alpha-alumina (R-3c), pair made of a Zr-for-Al substitution and a N-for-O substitution / HSE / (-/2-) defect level above the top of the valence band 8.09 eV / (-/2-) defect level below the bottom of the conduction band 0.02 eV
BaGa4O7 (Pmn21), interstitial H / DD-RSH-CAM / (+/-) defect level above the top of the valence band 5.69 eV / (+/-) defect level below the bottom of the conduction band 0.80 eV
zinc-blende gallium arsenide, pair made of a S-for-As substitution and Ga on the As site / r²SCAN / (+/0) defect level above the top of the valence band 0.05 eV / (0/-) defect level above the top of the valence band 0.31 eV
Ca2Ta2O7 (C2/m), interstitial H / r2SCAN with HSE06 band edges / (+/-) defect level above the top of the valence band 4.23 eV / (+/-) defect level below the bottom of the conduction band 2.02 eV
rhombohedral lead sesquioxide (Pb2O3) (R-3), F-for-O substitution / DD-RSH-CAM / (+/-) defect level above the top of the valence band 2.14 eV / (+/-) defect level below the bottom of the conduction band 0.69 eV
monoclinic Zn2HgSe3 (Cc), H interstitial / DD-RSH-CAM / (+/0) defect level above the top of the valence band 1.88 eV / (+/0) defect level below the bottom of the conduction band 0.00 eV
rhombohedral AuYS2 (R-3m), P-for-S substitution / r2SCAN+rVV10 with HSE06 band edges / (0/-) defect level above the top of the valence band 0.96 eV / (0/-) defect level below the bottom of the conduction band 1.80 eV
monoclinic vanadium pentoxide (V2O5) (Cc), O-site vacancy, 4a (0.52, 0.16, 0.02) / r2SCAN with HSE06 band edges (remark: further charges may be stable) / (2+/+) defect level above the top of the valence band 2.18 eV / (2+/+) defect level below the bottom of the conduction band 0.80 eV
beta-zinc diphosphide (P2_1/c), O-for-P substitution, on the 4e position, fractional coordinates 0.08, 0.74, 0.89 / r2SCAN with HSE06 band edges / (+/0) defect level above the top of the valence band 0.28 eV / (+/0) defect level below the bottom of the conduction band 1.17 eV / (0/-) defect level above the top of the valence band 1.00 eV / (0/-) defect level below the bottom of the conduction band 0.45 eV
cubic LiSr2CN2Br3 (Fd-3m), Br self-interstitial / r2SCAN with HSE06 band edges / (+/0) defect level above the top of the valence band 1.22 eV / (+/0) defect level below the bottom of the conduction band 4.00 eV / (0/-) defect level above the top of the valence band 1.22 eV / (0/-) defect level below the bottom of the conduction band 4.00 eV
ferroelectric orthorhombic zirconia, B-for-O substitution, 4a (0.23, 0.96, 0.75) / DD-RSH-CAM / (3+/+) defect level above the top of the valence band 4.65 eV / (3+/+) defect level below the bottom of the conduction band 1.79 eV
tetragonal bismuth oxychloride, Cl on the O site / HSE / (+/0) defect level above the top of the valence band 3.58 eV / (+/0) defect level below the bottom of the conduction band 0.00 eV
15R-ZnS (R3m), Zn on S's site, site 3a at 0 0 0.32 / r2SCAN with HSE06 band edges (remark: further charges may be stable) / (2+/+) defect level above the top of the valence band 1.68 eV / (2+/+) defect level below the bottom of the conduction band 1.74 eV / (+/0) defect level above the top of the valence band 1.92 eV / (+/0) defect level below the bottom of the conduction band 1.50 eV / (0/-) defect level above the top of the valence band 2.77 eV / (0/-) defect level below the bottom of the conduction band 0.66 eV
tetragonal ZnBaAsF (P4/nmm), Zn-site vacancy / r2SCAN with HSE06 band edges / (0/-) defect level above the top of the valence band 0.07 eV / (0/-) defect level below the bottom of the conduction band 0.94 eV / (-/2-) defect level above the top of the valence band 0.15 eV / (-/2-) defect level below the bottom of the conduction band 0.86 eV
orthorhombic InMg2PN4 (Pmn2_1), H interstitial / DD-RSH-CAM / (+/-) defect level above the top of the valence band 3.33 eV / (+/-) defect level below the bottom of the conduction band 0.57 eV
cubic tin disulfide (SnS2) (Fd-3m), N-for-S substitution / r2SCAN with HSE06 band edges / (3+/2+) defect level above the top of the valence band 0.65 eV / (3+/2+) defect level below the bottom of the conduction band 1.43 eV / (0/-) defect level above the top of the valence band 1.35 eV / (0/-) defect level below the bottom of the conduction band 0.73 eV